First-principles data

- Pt₃SrP (space group #99): r²SCAN electric field gradient Vzz at Sr 1.17 ×10²¹ V/m², η of the EFG at Sr 0.00, magnitude of the Sr quadrupole coupling constant 8.65 MHz, highest zero-field quadrupole resonance frequency of the Sr nuclei 1.44 MHz, electric field gradient Vzz at P -1.08 ×10²¹ V/m², η of the EFG at P 0.00
- Cu₂Zr₃Hf (space group #99): r²SCAN E_f -0.14 eV/atom
- Cs3Pd2Cl7 (space group I4/mmm): r²SCAN+rVV10 E_f -1.59 eV/atom
- NpSc₂Ag₂Se₆ (space group #12): r²SCAN+rVV10 DOS effective mass md* of the conduction band 7.3 mₑ, effective conduction band density of states (300 K) 5e+20 cm^-3, separation between the lowest conduction band and the next one of the same spin 0.00 eV, hole effective mass mh* 0.80 mₑ, hole DOS effective mass 1.3 mₑ, effective DOS Nv (T = 300 K) 3.8e+19 cm^-3
- La3BS6 (space group Cmc21), at 300 K: r²SCAN lattice contribution to the thermal conductivity parallel to a 2.3 W/(m·K), κ_lat (b axis) 1.9 W/(m·K), lattice thermal conductivity along the c axis 2.8 W/(m·K)
- Ba2Zn2O2TeSe (space group P3m1), electrons: HSE06 + spin-orbit coupling Seebeck coefficient α for a doping density of 1e+18/cm³ at 300 K -350 μV K⁻¹, Seebeck coefficient α for a doping density of 1e+19/cm³ at 300 K -169 μV K⁻¹, Seebeck coefficient α for a doping density of 1e+20/cm³ at 300 K -43 μV K⁻¹
- S₈O (space group #29), V_O (q = 0) defect, at the O-rich extreme: r²SCAN+rVV10 formation energy of the unrelaxed defect 1.90 eV, Δμ_tot 0.0 Bohr magnetons
- Zr3Fe5Co3Al (space group R3m): r²SCAN volume per atom 14.0 Å³/atom
- Mg2PdAu4 (space group I4/mmm): r²SCAN density of states at the Fermi level with spin-orbit coupling 0.27 per eV per atom
- YNaGeO₄ (space group #62): r²SCAN static εr 8.4
- Ni₁₃Lu₄C₄ (space group #65): r²SCAN ε1 at 633 nm -0.71, Im(ε) at 633 nm 19
- CH₁₀AlFN₂O₆P₂ (space group #63), Mg_Al defect: r²SCAN+rVV10 with HSE06 band edges (remark: further charges may be stable) emission FWHM at 300 K for electron capture in charge state 0 0.96 eV
- Zn₄Pd₅Sc (space group #123): r²SCAN shear modulus 33.1 GPa, modulus of elasticity 92.4 GPa, Poisson's coefficient ν 0.40, density 9.47 g/cm^3, B 147 GPa, universal anisotropy factor AU 15
- amorphous Sn74Zn26 oxide: r²SCAN+rVV10 (remark: a learned potential made the glass; this method failed its lab check; its conductivities tend to be low) Allen–Feldman thermal conductivity κAF at T = 100 K 0.452 W/(m·K), Allen–Feldman thermal conductivity κAF at T = 150 K 0.602 W/(m·K), Allen–Feldman thermal conductivity κAF at T = 200 K 0.705 W/(m·K), Allen–Feldman thermal conductivity κAF at T = 250 K 0.777 W/(m·K), Allen–Feldman thermal conductivity κAF at T = 400 K 0.888 W/(m·K), Allen–Feldman thermal conductivity κAF at T = 500 K 0.922 W/(m·K)
- Pd₂Mg₈Si (space group #12): r²SCAN C44 43.6 GPa, C55 17.2 GPa, C66 30.0 GPa, C15 -8.5 GPa, C25 1.8 GPa, C35 1.2 GPa
- Li₂HPO₃·H₂O (space group #14), V_Li defect, defect on 4e at 0.31, 0.16, 0.44, at the chemical potentials of the phases the host would decompose to: r²SCAN+rVV10 with HSE06 band edges (remark: further charges may be stable) formation energy E_f of the defect with charge 0 for a Fermi level at the top of the valence band 2.31 eV, formation energy E_f of the defect with charge -1 for a Fermi level at the top of the valence band 4.62 eV